Calculated properties

| Compound | Space group | Functional | Strongest infrared line [cm-1] | Strongest infrared line's intensity [km/mol] | Total infrared intensity [km/mol] | Highest polar longitudinal frequency [cm-1] |
|---|---|---|---|---|---|---|
| GaP3O9 | P21/c | DFT-r2SCAN | 969 | 1673 | 9771 | 1347 |
| BiK3S3 | P2_13 | r2SCAN+rVV10 and r2SCAN | 271 | 623 | 1532 | 320 |
| PtSr2N2 | I4/mmm | r2SCAN and HSE06 | 621 | 2843 | 4204 | 734 |
| orthorhombic GaScSr2O5 | - | DFT-r2SCAN | 308 | 942 | 7178 | 735 |